Calculated properties

compound; space group; functional; Eg (QSGW with vertex corrections) [eV]; minimum direct band gap from QSGW with vertex corrections [eV]
Ag2InBS4; I-4; QSGW with the vertex; 2.49; 2.71